Simulation summary

cubic VLuO3 (space group Pm-3m)
functional: SCAN
remark: doubtful; another spin order may be lower
total magnetic moment per formula unit: 2.00 μB

rhombohedral AgK4Br5 (space group R-3m)
functional: r2SCAN+rVV10
magnetic moment per formula unit: 0.00 μB

cubic PaLaBa2O6 (space group Fm-3m)
functional: HSE06
total spin moment per formula unit: 0.00 μB

tetragonal Co3Ta (space group I4/mmm)
functional: r²SCAN
M_tot: 3.0 μB per formula unit

SrRuNi3O8 (space group R-3m)
functional: r²SCAN
remark: another spin order may be lower
total spin moment: 5.87 μB per formula unit

Sc6PtSe2 (space group P-62m)
functional: r²SCAN
magnetic moment per formula unit: 1.0 μB

cubic IrOsYb2 (space group Fm-3m)
functional: r2SCAN+rVV10
magnetic moment: 1.6 μB/formula unit

monoclinic Ni12Mg11CuO24 (space group C2/m)
functional: r2SCAN+U
magnetic moment: 0.00 μB/formula unit